With r2SCAN, we obtain for In2Y (space group I41/amd, #141) a unit cell volume (Z = 8) of 609.8 Å³ and a volume per atom of 25.41 Å³.
With PBEsol, we obtain for Co4Ir8MoTa3 (space group Cm, #8) a unit cell volume (32 atoms) of 437.1 Å³.
With rSCAN, we obtain for L12 Pt3Pb (space group Pm-3m) a unit cell volume (Z = 1) of 68.68 Å³ and a volume per atom of 17.17 Å³.
With r2SCAN, we obtain for Bi3Li4SbSr4 (space group I4mm, #107) a unit cell volume of 696.5 Å³ and a number of atoms in the cell of 24.